Calculations on Ag3LiNi2H4 (#38) with PET-OMat-S (machine-learned potential) yield a unit cell volume (20 atoms) of 205.7 Å³. With r2SCAN, we obtain for Os4RuCoRe2 (#38) a unit cell volume of 218.1 Å³ and a number of formula units Z of 2.